Computed values

formula, space group, case, theory, remark, result, measured
SnO2, Ama2, -, HSE06, -, computed Eg (direct) 3.970 eV, "SnO2 (rutile, P42/mnm): band gap 3.5 eV"
CsK2CaBr5, Immm, -, HSE06, -, computed band gap Eg 5.21 eV, -
UIrGa5, P4/mmm, "(001) slab, terminated by 2 Ga over Ir", r2SCAN, -, work function 3.97 eV, -
ZrW2B2, I4/mmm, -, HSE06, -, computed band gap Eg 0.00 eV, -
SrAg2SiSe2S2, C2, -, r2SCAN, -, elastic constant C46 0.4 GPa, -
Zr2PbO2, I4/mmm, "neutral Zr-on-Pb antisite, 25-atom cell", v2-sregTM, "doubtful: the average over energy may be far from the value at the Fermi level itself, and can even change the other way", DOS within ~0.4 eV of EF 0.500 states/eV per atom, -
CaPdIn6, P4/mmm, -, PET-OMAD-S (machine-learned potential), -, elastic tensor component C44 13.94 GPa; Hill-averaged Poisson ratio 0.372; longitudinal acoustic velocity (polycrystalline average) 3.238 km/s; polycrystalline transverse sound velocity 1.463 km/s; θD^el 168.3 K, -
NiZr2N2, I4/mmm, (001) slab, r2SCAN, "on (001), N next to Zr, H to N and Zr", "Ea(NH3(g) dissociative adsorption, r2SCAN) 0.24 eV; kinetic barrier to dissociation of surface-bound NH3 with the r2SCAN meta-GGA 1.08 eV; energy of the NH3 dissociation transition state with the r2SCAN functional 0.239 eV", -
TlV5S8, Cm, -, r2SCAN, -, EFG Vzz (Tl) -5.59 ×10²¹ V/m²; asymmetry parameter of the electric field gradient at Tl 0.53, -
CrTeS, F-43m, at 300 K, r2SCAN, "metallic, and in good metals electrons carry most of the heat; the lattice part leaves out scattering by electrons, so may be too high", κph 1.5 W m-1 K-1; lattice contribution to thermal conductivity in the isotopically pure limit 1.5 W m-1 K-1; lattice thermal conductivity of a polycrystal with 100 nm grains 1.2 W m-1 K-1; phononic thermal diffusivity 0.90 mm²/s; volumetric specific heat at constant volume 1.69 MJ/(m³ K); heat-capacity-weighted anharmonic linewidth (% of frequency) 2.8, -
C5H7Cl4N2Sb, P2_1/c, Sb-121 Mossbauer data, r²SCAN+rVV10, -, Sb isomer shift δ (vs. InSb) -7.49 mm/s; Sb quadrupole coupling constant 8.78 mm/s; EFG Vzz (Sb) -20.0 ×10²¹ V/m²; asymmetry parameter of the electric field gradient at Sb 0.27, -
Mg2Rh5ZnB2, P4/mbm, -, r2SCAN, -, CIELAB lightness L* 76; CIELAB a* -1; CIE 1976 b* coordinate 3; CIELAB chroma C* 3, -
P-421m AgYTe2(100) on P-4m2 HgCdTe2(001) [zincblende (100)], -, -, r²SCAN+rVV10, -, W_sep 0.240 J m-2; minimum atom–atom distance between film and substrate 3.15 Å; interface dipole potential step ΔV 0.412 eV, -
Ca3SnSe4, R-3m, temperature: 300, "derived from AMSET without the carriers' screening of phonons (r²SCAN's bands fitted to HSE06's, with spin-orbit coupling), and from the phonons' Boltzmann equation (r²SCAN+rVV10)", -, "figure of merit zT at 600 K and optimal hole doping, with κl scaled from its 300 K value 0.1", -
Ba2ScVO6, Fm-3m, -, r2SCAN, -, K0 165 GPa, -
V3F10, Pmma, -, HSE06, -, computed band gap Eg 0.00 eV, -
Mg2Sc2Cu, I4/mmm, -, LDA, -, lowest ω_opt(Γ) (< 0 if imaginary) 104.4 1/cm, -
Mg2TiGeO6, C2/m, on the lattice of Mg2SiGeO6, PBEsol, -, lowest ω_opt(Γ) (< 0 if imaginary) 48.39 1/cm; mean clamped-ion dielectric constant 4.798; isotropically averaged refractive index n(λ → ∞) 2.191, -
Co3Ir, Pmmn, -, r2SCAN, -, μ_Ir 0.84 μ_B, -
Ti2CrPt2CuAl2, P-4m2, -, r2SCAN, -, copper 3d occupation number per atom 9.7; normalized first moment of the occupied Cu 3d projected density of states about EF -3.61 eV; aluminum 3p occupation number per atom 2.6; normalized first moment of the occupied Al 3p projected density of states about EF -3.85 eV, -
CuMnAsS4, Imma, -, r²SCAN + SOC, -, orbital moment μL of Cu for b-axis magnetisation 0.013 μ_B; Cu orbital moment for magnetization along the c axis 0.013 μ_B, -
MnRuAl2, P4/mmm, -, r2SCAN, -, magnetic moment per atom 0.00 μ_B/atom, -
BaAgBi, P6_3/mmc, -, r2SCAN, -, lowest ω_opt(Γ) (< 0 if imaginary) 39.11 1/cm, -
ZnSnCl6, R-3, -, PBEsol, -, lowest ω_opt(Γ) (< 0 if imaginary) 63.00 1/cm; mean clamped-ion dielectric constant 4.520; isotropically averaged refractive index n(λ → ∞) 2.126, -
2H-MoTe2, -, +0.75% biaxial strain in the (11-20) plane, HSE06, doubtful, effective mass of electrons 0.50 m0, -
Ba2BiNbO6, C2/m, -, r2SCAN, -, elastic constant C46 -2.1 GPa, -
Y5Rh15B4, P4/mmm, -, r2SCAN, -, NN Rh–B separation 2.01 Å; nearest-neighbour spacing d(Rh–Rh) 2.76 Å; NN Y–Rh separation 2.87 Å, -
CaTa2O3(PO4)2, C2/c, at 600 K, r2SCAN, -, third-order anharmonic force in classically sampled thermal configurations as a percent of the harmonic force 18; four-phonon scattering as a percentage of all scattering of heat-carrying phonons 17; percent of lattice heat conduction due to interband phonon tunneling 39, -
Ge13C, I-4m2, +1% biaxial strain in the (001) plane, PET-OMAD-S (machine-learned potential), -, lowest ω_opt(Γ) (< 0 if imaginary) 46.48 1/cm, -
Pb2YSbO6, C2/c, -, r²SCAN+rVV10, -, G 59 GPa; E 154 GPa, -
GaB2P2Sb, P3m1, -, PBEsol, -, elastic tensor component C44 73.61 GPa; Hill-averaged Poisson ratio 0.201; Vickers hardness (empirical model) 12.26 GPa; longitudinal acoustic velocity (polycrystalline average) 6.851 km/s; polycrystalline transverse sound velocity 4.190 km/s; θD^el 541.4 K, -
C4H4TlI3N2, P-1, -, LDA, -, computed band gap Eg 1.79 eV, -